Computed values

## silver hexafluorotitanate (space group P42/mnm), substitutional niobium impurity at the titanium site
r2SCAN with HSE06 band edges results
remark: further charges may be stable
relaxation energy for hole capture in charge state 0: 0.94 eV
mean energy of the phonons coupled to hole capture by a centre of charge 0: 56 meV
lower-bound Huang-Rhys factor for capture of a hole by the defect with charge 0: 16.7